{"formula": "Ba2TeBr2F", "sg": "Ibam", "xc": "r2SCAN+rVV10", "spin polarization of the current [%]": -6}
{"formula": "CuAmBr6", "sg": "C2/m", "xc": "r2SCAN+U+rVV10", "spin polarization of the current [%]": 100}